Calculated properties

BaGe₄O₉ (space group P321)
functional: r2SCAN, harmonic
ω_upper/ω_lower of the lowest phonon gap (r2SCAN, 1 if none): 1.11
zero-point energy (r2SCAN): 75.4 meV per atom
r2SCAN vibrational entropy at 298 K: 265 J/(mol K)

Th2NiC (space group Cmcm)
functional: r2SCAN, harmonic
ω_upper/ω_lower of the lowest phonon gap (r2SCAN, 1 if none): 1.43
zero-point energy (r2SCAN): 29.3 meV per atom
r2SCAN vibrational entropy at 298 K: 149.6 J/(mol K)

CsScMo₂O₈ (space group P3̄m1)
functional: r2SCAN, harmonic
ω_upper/ω_lower of the lowest phonon gap (r2SCAN, 1 if none): 1.34
zero-point energy (r2SCAN): 66.1 meV per atom
r2SCAN vibrational entropy at 298 K: 311 J/(mol K)

Na₂BaO (space group I4/mmm)
functional: r2SCAN, harmonic
ω_upper/ω_lower of the lowest phonon gap (r2SCAN, 1 if none): 1
zero-point energy (r2SCAN): 23.5 meV per atom
r2SCAN vibrational entropy at 298 K: 164.4 J/(mol K)

Li₇Mg₂ (space group P3̄1m)
functional: r2SCAN, harmonic
ω_upper/ω_lower of the lowest phonon gap (r2SCAN, 1 if none): 1
zero-point energy (r2SCAN): 40.9 meV per atom
r2SCAN vibrational entropy at 298 K: 239.4 J/(mol K)

Ca₃Cu₁₂MgO₁₆ (space group Fm3̄), element: Mg
functional: r2SCAN, harmonic
ω_upper/ω_lower of the lowest phonon gap (r2SCAN, 1 if none): 1.06
zero-point energy (r2SCAN): 59.5 meV per atom
r2SCAN vibrational entropy at 298 K: 637 J/(mol K)
Mg phonon band center from r2SCAN: 211 cm^-1
r²SCAN average force constant of magnesium: 69 N/m
one-dimensional root-mean-square displacement of magnesium at 0 K from r2SCAN: 0.0595 Å

Lu₂IrO₆ (space group P4₂/mnm)
functional: r2SCAN, harmonic
ω_upper/ω_lower of the lowest phonon gap (r2SCAN, 1 if none): 1.12
zero-point energy (r2SCAN): 63.1 meV per atom
r2SCAN vibrational entropy at 298 K: 194.4 J/(mol K)

Hf₅CuSn₃ (space group P6₃/mcm)
functional: r2SCAN, harmonic
ω_upper/ω_lower of the lowest phonon gap (r2SCAN, 1 if none): 1
zero-point energy (r2SCAN): 22.6 meV per atom
r2SCAN vibrational entropy at 298 K: 370.8 J/(mol K)

La₄ThN₅ (space group I4/m)
functional: r2SCAN, harmonic
ω_upper/ω_lower of the lowest phonon gap (r2SCAN, 1 if none): 1
zero-point energy (r2SCAN): 37.9 meV per atom
r2SCAN vibrational entropy at 298 K: 300 J/(mol K)

Sr₃Au₈ (space group Immm)
functional: r2SCAN, harmonic
ω_upper/ω_lower of the lowest phonon gap (r2SCAN, 1 if none): 1
zero-point energy (r2SCAN): 15.1 meV per atom
r2SCAN vibrational entropy at 298 K: 572 J/(mol K)

ScSe₂ (space group C2/m)
functional: r2SCAN, harmonic
ω_upper/ω_lower of the lowest phonon gap (r2SCAN, 1 if none): 1
zero-point energy (r2SCAN): 30.1 meV per atom
r2SCAN vibrational entropy at 298 K: 102.3 J/(mol K)

CdAlSbTe (space group Pca2₁)
functional: r2SCAN, harmonic
ω_upper/ω_lower of the lowest phonon gap (r2SCAN, 1 if none): 1.09
zero-point energy (r2SCAN): 27.4 meV per atom
r2SCAN vibrational entropy at 298 K: 160.0 J/(mol K)